Computed values

orthorhombic Sn$_4$GaMg$_3$ (Pmmm, No. 47) was studied in r²SCAN, where its stiffness coefficient c$_{44}$ equals 10.4 GPa, its stiffness coefficient c$_{55}$ equals 6.4 GPa and its stiffness coefficient c$_{66}$ equals 13.0 GPa. Within r²SCAN, orthorhombic SnAlCu$_6$ (Pmm2, No. 25) is found to have a stiffness coefficient c$_{11}$ of 243 GPa, a stiffness coefficient c$_{12}$ of 96.6 GPa, a stiffness coefficient c$_{13}$ of 99.2 GPa, a stiffness coefficient c$_{22}$ of 184 GPa, a stiffness coefficient c$_{23}$ of 116 GPa and a stiffness coefficient c$_{33}$ of 192 GPa. Within r2SCAN+rVV10, C13H14AgClN2O4S2 (P-1) is found to have a stiffness coefficient c$_{11}$ of 16.6 GPa, a stiffness coefficient c$_{12}$ of 7.9 GPa, a stiffness coefficient c$_{13}$ of 10.5 GPa, a stiffness coefficient c$_{22}$ of 37.5 GPa, a stiffness coefficient c$_{23}$ of 13.1 GPa and a stiffness coefficient c$_{33}$ of 24.4 GPa. Within r2SCAN+rVV10, β-NH$_4$CH$_2$O$_2$N (remark: elastically unstable) is found to have a stiffness coefficient c$_{44}$ of 2.2 GPa, a stiffness coefficient c$_{55}$ of -1.0 GPa and a stiffness coefficient c$_{66}$ of 27.1 GPa. tetragonal Mg$_2$La$_3$Ca (P4/mmm, No. 123) was studied in r²SCAN, where its stiffness coefficient c$_{11}$ equals 45.2 GPa, its stiffness coefficient c$_{12}$ equals 22.2 GPa, its stiffness coefficient c$_{13}$ equals 22.0 GPa, its stiffness coefficient c$_{33}$ equals 32.7 GPa, its stiffness coefficient c$_{44}$ equals 27.8 GPa and its stiffness coefficient c$_{66}$ equals 32.0 GPa. LaFeN3 (C2/m) was studied in r²SCAN, where its stiffness coefficient c$_{46}$ equals -2.4 GPa. Mg2MnTi2S6 (C2/m) was studied in r²SCAN, where its stiffness coefficient c$_{11}$ equals 149 GPa, its stiffness coefficient c$_{12}$ equals 38.9 GPa, its stiffness coefficient c$_{13}$ equals 44.0 GPa, its stiffness coefficient c$_{22}$ equals 125 GPa, its stiffness coefficient c$_{23}$ equals 40.7 GPa and its stiffness coefficient c$_{33}$ equals 137 GPa. hexagonal In$_3$NiCa$_3$Si$_2$ (P-62m, No. 189) was studied in r²SCAN, where its stiffness coefficient c$_{11}$ equals 116 GPa, its stiffness coefficient c$_{12}$ equals 28.7 GPa, its stiffness coefficient c$_{13}$ equals 45.4 GPa, its stiffness coefficient c$_{33}$ equals 100 GPa and its stiffness coefficient c$_{44}$ equals 56.6 GPa. BaMgZnSi2 (I-4m2) was studied in r²SCAN, where its stiffness coefficient c$_{11}$ equals 113 GPa, its stiffness coefficient c$_{12}$ equals 32.0 GPa, its stiffness coefficient c$_{13}$ equals 34.4 GPa, its stiffness coefficient c$_{33}$ equals 103 GPa, its stiffness coefficient c$_{44}$ equals 53.6 GPa and its stiffness coefficient c$_{66}$ equals 45.7 GPa. Ba3S4I2 (C2/c) was studied in r2SCAN+rVV10, where its stiffness coefficient c$_{46}$ equals -0.1 GPa. triclinic C$_{11}$H$_{17}$NO$_3$ (P1, No. 1) was studied in r2SCAN+rVV10, where its stiffness coefficient c$_{45}$ equals -4.1 GPa, its stiffness coefficient c$_{46}$ equals -0.1 GPa and its stiffness coefficient c$_{56}$ equals -3.1 GPa. monoclinic RbAlBP$_2$O$_9$H (P2$_1$/c, No. 14) was studied in r²SCAN, where its stiffness coefficient c$_{46}$ equals 23.6 GPa. Sc2TiO5 (Cmcm) was studied in r²SCAN, where its stiffness coefficient c$_{44}$ equals 73.1 GPa, its stiffness coefficient c$_{55}$ equals 94.6 GPa and its stiffness coefficient c$_{66}$ equals 31.0 GPa. monoclinic Pb$_2$C$_2$O$_4$Cl$_2$ (C2/m, No. 12) was studied in r²SCAN, where its stiffness coefficient c$_{11}$ equals 70.4 GPa, its stiffness coefficient c$_{12}$ equals 19.3 GPa, its stiffness coefficient c$_{13}$ equals 26.7 GPa, its stiffness coefficient c$_{22}$ equals 69.8 GPa, its stiffness coefficient c$_{23}$ equals 18.3 GPa and its stiffness coefficient c$_{33}$ equals 58.2 GPa. Within r2SCAN+rVV10 and r2SCAN, tetragonal BaGe$_2$As$_2$ (P4$_2$mc, No. 105) is found to have a stiffness coefficient c$_{11}$ of 107 GPa, a stiffness coefficient c$_{12}$ of 18.7 GPa, a stiffness coefficient c$_{13}$ of 31.1 GPa, a stiffness coefficient c$_{33}$ of 91.6 GPa, a stiffness coefficient c$_{44}$ of 33.9 GPa and a stiffness coefficient c$_{66}$ of 24.1 GPa. Within r2SCAN+rVV10, monoclinic PtLa$_6$Se$_3$S$_2$ (C2/m, No. 12) is found to have a stiffness coefficient c$_{11}$ of 143 GPa, a stiffness coefficient c$_{12}$ of 36.6 GPa, a stiffness coefficient c$_{13}$ of 41.8 GPa, a stiffness coefficient c$_{22}$ of 125 GPa, a stiffness coefficient c$_{23}$ of 72.9 GPa and a stiffness coefficient c$_{33}$ of 115 GPa.